Simulation summary

At the r²SCAN+rVV10 with HSE06 band edges level, fluorine replacing selenium (F<sub>Se</sub>) in bulk Janus 2H-MoSeS (under the most favorable growth conditions for the defect) shows a defect formation enthalpy with the Fermi energy at midgap of 1.37 eV.

According to r²SCAN+rVV10 with HSE06 band edges, F on S's site in Rb3Pr3P4S16 [P-1] (site 2i at 0.27 0.08 0.7, in the growth that favours it most) has a defect formation enthalpy with the Fermi energy at midgap of 1.42 eV.